Simulation summary

| crystal | symmetry | functional | remark | result |
|---|---|---|---|---|
| amorphous Y49Hf28Ta23 oxide | - | r²SCAN+rVV10 | a learned potential made the glass | vibrational entropy (300 K) 2.49 k_B per atom; zero-point vibrational energy 65.2 meV/atom |
| monoclinic RhTe4Ti2 | C2/m | r2SCAN meta-GGA | - | convex hull distance ΔE_hull 59 meV/atom; cohesive energy per atom 4.12 eV atom⁻¹; total density of states (TDOS) at EF 0.47 per eV per atom; band-structure Sommerfeld coefficient γ_band 7.84 mJ/(mol K²); D_calc 7.12 g/cm^3; formation energy with SOC -0.703 eV atom⁻¹ |